Simulation summary

| formula | symmetry | case | method | remark | result |
|---|---|---|---|---|---|
| ζ-Nb₂O₅ | - | Nb-site Cr (Cr_Nb) | HSE | further charges may be stable | (1+/0) CTL above the VBM 1.29 eV; donor ionization energy (1+/0) 2.81 eV; acceptor ionization energy (0/1-) 1.81 eV; (0/1-) CTL below the CBM 2.29 eV; (1-/2-) CTL above the VBM 1.98 eV; (1-/2-) CTL below the CBM 2.12 eV |
| AcMn₃Ga₄O₁₂ | Im3̄, cubic | - | r²SCAN+U | - | largest sphere-integrated spin magnetic moment 3.38 μ_B |